Calculated properties

When ZnSb2 in P41212 is calculated with HSE06, the magnetic moment is 0.00 μB/formula unit.
We ran r2SCAN+U on monoclinic Ca₃CoAs₄O₁₄ in C2 (remark: the magnetic order is undecided) and found that its total magnetic moment per formula unit is 3.00 μB.
We ran r2SCAN+rVV10 on rhombohedral Rb₂Ca(CO₃)₂ in R3̄m and found that its total spin moment is 0.00 μB/formula unit.
We ran r2SCAN on rhombohedral OsSi₇ in R3̄ and found that its total spin moment is 0.00 μB/formula unit.
We ran LDA on Cr3W3Pt2 in R32 (remark: another spin order may be lower) and found that its magnetic moment is 1.78 μB/formula unit.
We ran r2SCAN on hexagonal Sc₂Ru₁₂P₇ in P6̄ and found that its total magnetic moment is 0.00 μB/formula unit.
We ran PBEsol+SOC on cubic LiTbNiSn in F4̄3m (remark: another spin order may be lower) and found that its net magnetic moment per formula unit is 5.94 μB.
When tetragonal Mg₂Ag₅Ga₃ in P4/mmm is calculated with r2SCAN, the net moment is 0.00 μB per formula unit.
We ran PBEsol on orthorhombic Y₂FeC in Immm (remark: other calculations of this phase find no net moment) and found that its total spin moment is 0.78 μB/formula unit.
We ran r2SCAN on cubic U₃Co₃Sb₄ in I4̄3d and found that its magnetic moment is 3.0 μB per formula unit.
We ran r2SCAN+rVV10 on orthorhombic CuTaSe₂ in Pnnm and found that its net magnetic moment per formula unit is 0.00 μB.
When scheelite-type CaMoO4 in I41/a is calculated with r2SCAN+rVV10, the net magnetic moment per formula unit is 0.00 μB.